CuSbTe2 (copper antimony ditelluride) (space group C2/m, #12) was studied in derived from AMSET without the carriers' screening of phonons (r2SCAN's bands fitted to HSE06's, with spin-orbit coupling), and from the phonons' Boltzmann equation (r2SCAN+rVV10), where its peak figure of merit with holes at 600 K for the lattice scaled from 300 K equals 1.37.